First-principles data

Task: estimate the r²SCAN result for PuAg3Cl2F6 (space group P-1).
Answer: states at Fermi level with spin-orbit coupling 0.34 per eV per atom